Computed values

Al1 Cu2 S3 (Imm2, no. 44)
functional: r2SCAN meta-GGA
plasma energy: 2.5 eV
root mean square Fermi speed: 0.28 ×10⁶ m/s
coupling weighted logarithmic mean phonon energy: 16 meV
coupling weighted root mean square phonon energy: 26 meV
lambda times mean square phonon energy: 170 meV²
phonon energy below which half of lambda lies: 14 meV

Ca1 Mg2 Zn9 (R-3m, no. 166)
functional: r2SCAN meta-GGA
plasma energy (a): 5.1 eV
plasma energy (c): 5.3 eV

La1 Pd9 Zr2 (P4/mmm, no. 123)
functional: r2SCAN meta-GGA
plasma energy (a): 3.4 eV
plasma energy (c): 3.1 eV

Ag1 Au4 Mg2 Zn1 (P4/mmm, no. 123)
functional: PBEsol + spin-orbit coupling
plasma energy: 7.8 eV
root mean square Fermi speed: 1.16 ×10⁶ m/s
states of both spins at Fermi level: 0.28 per eV per atom
electron phonon coupling lambda: 0.36
transport electron phonon coupling: 0.38
phonon energy below which half of the transport coupling lies: 7.5 meV

NaIn (Fd-3m)
functional: r2SCAN meta-GGA
plasma energy: 2.9 eV
root mean square Fermi speed: 0.71 ×10⁶ m/s
states of both spins at Fermi level: 0.16 per eV per atom
electron phonon coupling lambda: 0.22
transport electron phonon coupling: 0.22
phonon energy below which half of the transport coupling lies: 9.8 meV

La3 Sn1 Te2 (Immm, no. 71)
functional: r2SCAN meta-GGA
plasma energy (a): 3.0 eV
plasma energy (b): 3.3 eV
plasma energy (c): 3.2 eV

D022 HfAl3 (I4/mmm)
functional: PBEsol + spin-orbit coupling
plasma energy (a): 4.9 eV
plasma energy (c): 4.5 eV

Al1 Cu1 Ni2 (P4/mmm, no. 123)
functional: r2SCAN meta-GGA
plasma energy (a): 3.5 eV
plasma energy (c): 5.0 eV

B6 V5 (Cmmm, no. 65)
functional: r2SCAN meta-GGA
plasma energy: 4.2 eV
root mean square Fermi speed: 0.42 ×10⁶ m/s
states of both spins at Fermi level: 0.34 per eV per atom
electron phonon coupling lambda: 0.24
transport electron phonon coupling: 0.25
phonon energy below which half of the transport coupling lies: 39 meV

Al5 Ge1 (Cmmm, no. 65)
functional: r2SCAN meta-GGA
plasma energy (a): 11 eV
plasma energy (b): 10 eV
plasma energy (c): 11 eV

Pt5InSi (P4/mmm)
functional: r2SCAN meta-GGA
plasma energy: 4.6 eV
root mean square Fermi speed: 0.54 ×10⁶ m/s
states of both spins at Fermi level: 0.44 per eV per atom
electron phonon coupling lambda: 0.30
transport electron phonon coupling: 0.31
phonon energy below which half of the transport coupling lies: 10 meV

Al9 Ni3 Y1 (R32, no. 155)
functional: r2SCAN meta-GGA
plasma energy (a): 3.5 eV
plasma energy (c): 3.2 eV